DFT results

r2SCAN with HSE06 band edges gives a vacant zinc site in Zn2VN3 (space group Cmc21) (remark: further charges may be stable) a (+4/+3) CTL above the VBM of 0.70 eV, a (+4/+3) CTL below the CBM of 1.65 eV, a (+3/-2) CTL above the VBM of 0.76 eV and a (+3/-2) CTL below the CBM of 1.58 eV.
HSE06 hybrid DFT predicts that a substitutional carbon impurity at the oxygen site in Ba3P6O6N8 (space group P-3) (remark: further charges may be stable) has a (+1/0) CTL above the VBM of 1.52 eV, a (+1/0) CTL below the CBM of 4.50 eV, a (0/-1) CTL above the VBM of 2.74 eV, a (0/-1) CTL below the CBM of 3.29 eV, a (-1/-2) CTL above the VBM of 3.56 eV and a (-1/-2) CTL below the CBM of 2.46 eV.
r2SCAN with HSE06 band edges predicts that a vacant oxygen site in SnTaO3 (space group C2) (Wyckoff site 4c, atomic coordinates 0.05, 0.33, 0.33) has a (+2/+1) CTL above the VBM of 0.06 eV, a (+2/+1) CTL below the CBM of 0.00 eV, a (+1/0) CTL above the VBM of 0.06 eV and a (+1/0) CTL below the CBM of 0.00 eV.
HSE06 hybrid DFT gives a substitutional aluminum impurity at the magnesium site in ordered Mg0.2Cd0.8Te (space group I-4m2) a (+1/0) CTL above the VBM of 1.84 eV and a (+1/0) CTL below the CBM of 0.02 eV.
r2SCAN with HSE06 band edges gives a vacant zinc site in double perovskite lanthanum zinc titanate (remark: further charges may be stable) a (+4/+2) CTL above the VBM of 0.18 eV, a (+4/+2) CTL below the CBM of 4.51 eV, a (+2/-2) CTL above the VBM of 0.76 eV and a (+2/-2) CTL below the CBM of 3.93 eV.
r2SCAN with HSE06 band edges predicts that oxygen on the fluorine site in NaVO2F2 (space group P21) (2a site at (0.12, 1.0, 0.89)) has a (+3/+2) CTL above the VBM of 0.39 eV, a (+3/+2) CTL below the CBM of 3.47 eV, a (+2/+1) CTL above the VBM of 0.87 eV, a (+2/+1) CTL below the CBM of 2.99 eV, a (+1/-1) CTL above the VBM of 2.00 eV and a (+1/-1) CTL below the CBM of 1.86 eV.
r2SCAN with HSE06 band edges gives a substitutional chlorine impurity at the sulfur site in Mg3SeS2 (space group Immm) (remark: further charges may be stable) a (+1/0) CTL above the VBM of 3.20 eV and a (+1/0) CTL below the CBM of 0.02 eV.
r2SCAN+rVV10 with HSE06 band edges predicts that interstitial H in Na3NdSc2Te6 (space group C2/m) (remark: further charges may be stable; 4f levels left out) has a (+1/-1) CTL above the VBM of 0.62 eV and a (+1/-1) CTL below the CBM of 0.90 eV.